DFT results

SevenNet-l3i5 (machine-learned potential) gives Lu8O8H7F (R3m) a unit cell volume (hexagonal axes) of 854.1 Å³ and a number of formula units Z of 3.

PBE+U gives orthorhombic Sr2MnF6 (No. 64) a cell volume V of 526.7 Å³, a number of formula units Z of 4 and a volume per atom of 14.63 Å³.

CHGNet 0.3.0 (machine-learned potential) predicts that PdIn (Pm-3m) has a unit cell volume (2 atoms) of 36.18 Å³ and a volume per atom of 18.09 Å³.

r²SCAN predicts that L12 NiPd3 (remark: doubtful) has a unit cell volume of 56.06 Å³ and a number of atoms in the cell of 4.

PBE predicts that B2 GaCo (No. 221) has a cell volume V of 23.97 Å³ and a number of atoms in the cell of 2.

r2SCAN+D4 gives Ca2SF2 (I4/mmm) a volume of the unit cell (10 atoms) of 163.2 Å³.

r²SCAN gives tetragonal BaAgSn3 (No. 107) a cell volume (Z = 2) of 290.5 Å³.

PBEsol predicts that cubic Mg3ZnO4 (No. 221) has a volume of the unit cell (8 atoms) of 75.67 Å³ and a volume per atom of 9.459 Å³.

rVV10 gives monoclinic C2H4N2O2 (No. 14) a unit-cell volume of 176.3 Å³ and a number of atoms in the cell of 20.

SevenNet-l3i5 (machine-learned potential) gives tetragonal LiAlSi (No. 129) a unit cell volume of 107.8 Å³ and a number of formula units Z of 2.

BLYP predicts that cubic TaCoNiTi (No. 216) has a unit-cell volume (16 atoms) of 231.2 Å³.

r²SCAN predicts that tetragonal Be2SnSiP4 (No. 82) has a unit cell volume of 291.8 Å³, a number of formula units Z of 2 and a volume per atom of 18.24 Å³.

r²SCAN predicts that monoclinic Tl4CdHgTe4 (No. 10) (remark: doubtful: it relaxed to a cell whose proportions differ from the given one's by over 8%) has a volume of the unit cell of 371.8 Å³ and a number of formula units Z of 1.

r²SCAN predicts that PNbO4 (I41/a) has a conventional cell volume of 232.2 Å³ and a number of atoms in the cell of 24.

rigid-ion Morse (force field) gives orthorhombic Zr2GeSiO8 (No. 35) a volume of the unit cell of 258.8 Å³ and a number of formula units Z of 2.

SevenNet-l3i5 (machine-learned potential) gives Pb2SnTiO6 (I4/m) a volume of the unit cell (Z = 2) of 266.1 Å³.